DFT results

Compound; Space group; Theory; Remark; Result
Ga₂CuLiS₄; #82; HSEsol; -; volume of the conventional unit cell (Z = 2) 300.8 Å³
Ga₄SbAs₃; #215; PBEsol; -; "volume of the conventional unit cell 192.9 Å³; number of formula units Z 1"
Ni3InSn3; Cm; MACE-MPA-0 (machine-learned potential); -; "volume of the conventional unit cell 256.6 Å³; number of formula units Z 2"
GaMg₂Yb₃; #164; r2SCAN; -; "volume of the conventional unit cell (6 atoms) 156.8 Å³; volume per atom 26.14 Å³"
GaCo₂CuTe₄; #121; r2SCAN; "not the ground state; doubtful"; "volume of the conventional unit cell 394.4 Å³; number of atoms in the cell 16; volume per atom 24.65 Å³"
HfGeSi₂O₈; #143; MACE-MPA-0 (machine-learned potential); -; "volume of the conventional unit cell 225.9 Å³; number of atoms in the cell 12"
bilayer ruthenate Ca₃Ru₂O₇; -; r2SCAN; -; volume of the conventional unit cell (Z = 4) 579.8 Å³
SnHf₂S₆; #164; SCAN+rVV10; -; "volume of the conventional unit cell 202.4 Å³; number of formula units Z 1"
AlZn₂CuTe₄; #39; PBEsol; -; volume of the conventional unit cell (32 atoms) 875.3 Å³
InLaTe₂; #160; r2SCAN; -; "volume of the conventional unit cell (hexagonal axes) 458.4 Å³; number of atoms in the cell 12"
L10 PtPd; #123; SevenNet-0 (machine-learned potential); -; "volume of the conventional unit cell 31.12 Å³; number of formula units Z 1; volume per atom 15.56 Å³"
Al₃Ga₂As₄P; #160; PET-OMat-S (machine-learned potential); -; "volume of the conventional unit cell (hexagonal axes) 692.0 Å³; number of atoms in the cell 30"
Sr4AlGaTe8; Pm; PET-OMAD-S (machine-learned potential); -; "volume of the conventional unit cell 452.6 Å³; number of formula units Z 1; volume per atom 32.33 Å³"
MoWSe₂S₂; #187; HSE06+D3; -; "volume of the conventional unit cell 106.4 Å³; number of atoms in the cell 6"
zinc telluride; #194; PBE; -; "volume of the conventional unit cell 95.98 Å³; number of formula units Z 2"
stishovite (silicon(IV) oxide); #136; PBEsol; -; "volume of the conventional unit cell 47.17 Å³; number of atoms in the cell 6"